When Ba1 Ca2 In1 Rh1 (space group P4/mmm) is calculated with r2SCAN, the principal EFG component Vzz at the Rh site is -14.2 ×10²¹ V/m² and the ηQ(Rh) is 0.00. When Bi13O20 (space group I23) is calculated with derived from displacements and Berry phases for the dielectric response (r²SCAN), the wavenumber of the lowest infrared-active vibration is 39 cm^-1. When the monoclinic TaSb2(20-1)/rhombohedral CaGa2As2(10-14) interface is calculated with r²SCAN+rVV10 with HSE06 band edges (remark: this method failed a lab check: a barrier's change between two metals on one substrate), the Schottky barrier to the conduction band is 0.999 eV and the Schottky barrier to the valence band is -0.596 eV. When YRhCuGe2 (space group I-4m2) is calculated with r2SCAN, the mean atoms-in-molecules (AIM) charge on Y is 1.75 e, the mean atoms-in-molecules (AIM) charge on Rh is -0.81 e, the mean atoms-in-molecules (AIM) charge on Cu is -0.08 e and the mean atoms-in-molecules (AIM) charge on Ge is -0.43 e. When a Be-for-B substitution in B6 O13 Zn4 (space group I-43m) (at the allowed chemical potentials that minimize its formation energy) is calculated with r²SCAN with HSE06 band edges (remark: further charges may be stable), the formation energy with the Fermi level at midgap is 0.82 eV. We ran r2SCAN on Cu2HgPbSe2Te2 (space group Fmm2) and found that its lowest optical phonon frequency at Γ (imaginary shown as negative) is 35.44 cm^-1. When Sr2Cu(PO4)2 (space group C2/m) is calculated with r2SCAN, the dE_g/dP is 8.6 meV/GPa, the theoretical band gap volume deformation potential is -0.62 eV, the theoretical derivative of the smallest direct gap with respect to ln V is -0.76 eV, the volume dependence of the magnetic moment, ∂ln m/∂ln V is 0.07 and the bulk modulus (K) is 71.6 GPa. We ran r2SCAN on the (010) surface of BaMg5Pt2 (space group Immm) (8.2 Å film) and found that its work function Φ is 3.24 eV. When Pm-3m TmAu(100) on Fm-3m Ni(100), fit 3 is calculated with r²SCAN+rVV10, the W_sep is 4.20 J/m², the shortest interfacial contact distance is 2.73 Å and the work function difference (TmAu minus Ni) is -1.27 eV. We ran HSEsol on Lu1 N3 O2 P2 (space group P21/c) and found that its theoretical smallest valence-to-conduction band separation at the same k-point is 5.60 eV, its volumetric mass density is 5.92 g/cm^3 and its energy above the convex hull of competing phases is -39 meV per atom. We ran r2SCAN on Al2 Ge1 Se1 (space group I-42d) (remark: signs depend on the cell's orientation) and found that its purely electronic Pockels coefficient r63 is 2.35 pm/V and its purely electronic Pockels coefficient r41 is 2.26 pm/V. When PbTi2SnO6 (space group Amm2) is calculated with G0W0 with spin-orbit coupling, the theoretical VBM–CBM gap is 3.03 eV. When holes in CdC2O4·3H2O (space group P-1) is calculated with HSE06 with spin–orbit coupling (remark: The holes are so heavy that they may hop rather than move in bands, which the calculation assumes), the thermopower at 600 K for a doping level of 1e+18 cm⁻³ is 800 μV K⁻¹, the thermopower at 600 K for a doping level of 1e+19 cm⁻³ is 602 μV K⁻¹, the thermopower at 600 K for a doping level of 1e+20 cm⁻³ is 403 μV K⁻¹ and the thermopower at 600 K for a doping level of 1e+21 cm⁻³ is 202 μV K⁻¹. When Sr4Pd2Zn (space group Cm) is calculated with r2SCAN, the Drude plasma frequency is 2.28 eV, the rms electron group velocity at EF is 3.71 ×10⁵ m/s, the smallest principal plasma frequency is 2.06 eV and the largest intraband plasma frequency is 2.62 eV. We ran HSE06 on Ba1 Fe4 O7 Y1 (space group P21) and found that its maximum absolute local magnetic moment on Fe (atomic-sphere integration) is 3.75 Bohr magnetons and its maximum absolute local magnetic moment on O (atomic-sphere integration) is 0.20 Bohr magnetons. When a F-for-Se substitution in Cu1 K1 Se3 Zr1 (space group Cmcm) (Wyckoff position 8f (0, 0.38, 0.55), at the chemical potential limit most favorable to the defect) is calculated with r²SCAN with HSE06 band edges (remark: further charges may be stable), the formation energy with the Fermi level at midgap is 1.04 eV.